Compound  Space group  Method  Result
Ni7Fe3Pr  R-3c, #167  GGA-PBE  unit cell volume (hexagonal axes, 66 atoms) 900.9 Å³; volume per atom 13.65 Å³
B1 RbI  -  r2SCAN+rVV10  unit cell volume 389.4 Å³; number of formula units Z 4; volume per atom 48.67 Å³
Fe4CoSb4  I4/m  GGA-PBEsol  unit cell volume (Z = 2) 309.3 Å³
Co9NbWTi  P4mm, #99  GGA-PBE  volume of the conventional unit cell 139.8 Å³; number of atoms in the cell 12; volume per atom 11.65 Å³
HfTi2BaO6  P4/mmm, #123  GGA-PBEsol  unit cell volume (10 atoms) 116.6 Å³; volume per atom 11.66 Å³
MgCaNH  Imma, #74  PET-OMat-S (machine-learned potential)  conventional cell volume (Z = 4) 219.5 Å³; volume per atom 13.72 Å³
TaBaS3  P63/mmc, #194  vdW-DF3-opt2  volume of the unit cell 228.5 Å³; number of formula units Z 2; volume per atom 22.85 Å³
In3Ni2Co  P-3m1, #164  r²SCAN  cell volume (6 atoms) 91.85 Å³
NiCoSi  F-43m, #216  GGA-PBE  unit cell volume 154.1 Å³; number of formula units Z 4
IrMn3Ti2Hf2  Pmmm, #47  GGA-PBEsol  cell volume (Z = 1) 115.8 Å³
Pd2TaGe3  Pbam, #55  r²SCAN  volume of the conventional unit cell 401.5 Å³; number of atoms in the cell 24
ZnCu2GeS3Te  P1, #1  HSE  unit-cell volume (16 atoms) 333.1 Å³
In2ZnSiN4  I-42m, #121  r²SCAN  volume of the unit cell 203.8 Å³; number of atoms in the cell 16
Ir3Y  C2/m, #12  r²SCAN  unit cell volume (Z = 6) 420.8 Å³
NbTaIn2O8  P2, #3  CHGNet 0.3.0 (machine-learned potential)  conventional cell volume 151.1 Å³; number of atoms in the cell 12
Zn5MgNi4Sr2  Cmmm, #65  r²SCAN  unit cell volume 407.1 Å³; number of formula units Z 2
SnAgCuY2  Amm2, #38  HSE  cell volume V (Z = 2) 227.3 Å³; volume per atom 22.73 Å³
AlAgS2  P-4m2, #115  GGA-PBEsol  cell volume V 82.69 Å³; number of atoms in the cell 4
Sc3SbS  C2/c, #15  r2SCAN+rVV10  cell volume 864.8 Å³; number of atoms in the cell 40
Sn4HfS4Se6  P3m1, #156  DFT-LDA  cell volume V 348.1 Å³; number of formula units Z 1
Mg6CuGa2  P-62m  DFT-LDA  volume of the conventional unit cell (9 atoms) 168.4 Å³
tetragonal MoO2  -  TM  volume of the unit cell 69.29 Å³; number of formula units Z 2; volume per atom 11.55 Å³
InKSi  P-6m2, #187  r²SCAN  volume of the unit cell (3 atoms) 94.55 Å³
Mg3SeTe2  I-4m2, #119  PET-MAD-S 1.6+D3(BJ) (machine-learned potential)  conventional cell volume 366.5 Å³; number of atoms in the cell 12; volume per atom 30.54 Å³
TiNb2Ba3O9  P-3m1, #164  PET-OMAD-S (machine-learned potential)  conventional cell volume (Z = 1) 198.8 Å³; volume per atom 13.26 Å³
BiAgK2  Cmcm, #63  PBE+D3(BJ)  cell volume V (16 atoms) 540.0 Å³; volume per atom 33.75 Å³
WNbTe4  Cm, #8  r2SCAN+rVV10  unit cell volume 313.6 Å³; number of atoms in the cell 12
AgSr2Ge2  C2/m, #12  r²SCAN  volume of the unit cell 534.6 Å³; number of formula units Z 4
VFe3O6  C2, #5  r2SCAN+U  cell volume V (40 atoms) 436.0 Å³; volume per atom 10.90 Å³
La2CH2  Pnma  r2SCAN+rVV10  volume of the unit cell 341.2 Å³; number of formula units Z 4
SO2  P42/mbc  PET-OMat-S+D3(BJ) (machine-learned potential)  unit cell volume 346.8 Å³; number of atoms in the cell 24; volume per atom 14.45 Å³
NbS2Cl2  C2/m, #12  HSE06+D3  volume of the unit cell 412.0 Å³; number of atoms in the cell 20